Computed values

When Ba1 F6 V1 Zn1 (P312, no. 149) is calculated with HSE06 (remark: another spin order may be lower), the magnetic moment is 3.00 μB per formula unit.
When Sr4Al6O12Te (I-43m) is calculated with r²SCAN, the magnetic moment is 0.00 μB per formula unit.
We ran r2SCAN+rVV10 on Ba1 K1 Po3 (Cmcm, no. 63) and found that its magnetic moment is 0.00 μB per formula unit.
We ran r2SCAN+rVV10 on K2La2S3 (R-3m) and found that its magnetic moment is 0.00 μB per formula unit.